Calculated properties

| Formula | Symmetry | Method | Result |
|---|---|---|---|
| AlPO4 | I-4, no. 82 | SevenNet-0 (machine-learned potential) | cell volume V 194.7 Å³; number of formula units Z 2 |
| Sn2TaSe4Te2 | P3m1, no. 156 | rVV10 | unit-cell volume (Z = 1) 248.6 Å³; volume per atom 27.62 Å³ |
| ZrMo2N3 | C2/m, no. 12 | MACE-MPA-0 (machine-learned potential) | conventional cell volume (Z = 4) 269.2 Å³ |
| In4PAs3 | Pmm2 | DFT (PBE) | conventional cell volume (8 atoms) 229.4 Å³; volume per atom 28.67 Å³ |
| AgBi5Te2 | R-3m, no. 166 | r²SCAN+rVV10 | cell volume (hexagonal axes) 1589 Å³; number of formula units Z 6; volume per atom 33.11 Å³ |
| orthorhombic ZnSnN2 | Pna21, no. 33 | CHGNet 0.3.0 (machine-learned potential) | cell volume V 222.5 Å³; number of atoms in the cell 16; volume per atom 13.90 Å³ |
| Al2Tl2OSe3 | P3m1, no. 156 | r2SCAN meta-GGA | unit cell volume (8 atoms) 165.3 Å³ |
| Li2TeI6 | R-3, no. 148 | HSE06+D3 | conventional cell volume (hexagonal axes) 967.9 Å³; number of formula units Z 3 |
| SrPdBi2O6 | R3 | r2SCAN meta-GGA | volume of the conventional unit cell (hexagonal axes, 30 atoms) 448.6 Å³ |
| LuAuAg | I4mm, no. 107 | r2SCAN meta-GGA | conventional cell volume 119.3 Å³; number of formula units Z 2 |
| LaZrPd4Al2 | P-6m2 | r2SCAN meta-GGA | unit cell volume (8 atoms) 150.7 Å³; volume per atom 18.84 Å³ |
| MgY2Ag | P4mm | LAK | cell volume (4 atoms) 108.4 Å³ |
| SeSi3O8 | C2, no. 5 | DFT (PBE) | cell volume V 357.8 Å³; number of formula units Z 2 |
| FeNiSi2 | P21, no. 4 | DFT-LDA | unit cell volume 84.01 Å³; number of atoms in the cell 8 |
| SnSi2CGe2 | P3m1 | DFT-LDA | unit cell volume (Z = 1) 113.3 Å³ |
| TaNb2WC4 | R3m, no. 160 | DFT (PBE) | unit cell volume (hexagonal axes) 265.3 Å³; number of atoms in the cell 24; volume per atom 11.05 Å³ |
| Cs2PdCl6 | I4/mmm, no. 139 | r²SCAN+rVV10 | unit-cell volume (18 atoms) 506.2 Å³ |
| CsNa2As | Fm-3m, no. 225 | r2SCAN meta-GGA | cell volume V 459.8 Å³; number of atoms in the cell 16 |
| Tl2BaSe2 | P-3m1, no. 164 | r²SCAN+rVV10 | cell volume V (Z = 1) 172.5 Å³ |
| TiNb5GeSb | Pmm2 | r2SCAN meta-GGA | volume of the conventional unit cell (Z = 1) 140.8 Å³ |
| GeSb2S2Te2 | I-4m2 | PET-OMat-S (machine-learned potential) | conventional cell volume 378.8 Å³; number of atoms in the cell 14 |
| rocksalt NaBr | - | r2SCAN meta-GGA | unit cell volume 209.3 Å³; number of formula units Z 4 |
| Be2Cu4SiGeSe8 | Imm2 | r2SCAN meta-GGA | cell volume V 643.2 Å³; number of formula units Z 2; volume per atom 20.10 Å³ |
| ThOCl | R-3m, no. 166 | r²SCAN+rVV10 | unit cell volume (hexagonal axes) 393.7 Å³; number of atoms in the cell 18 |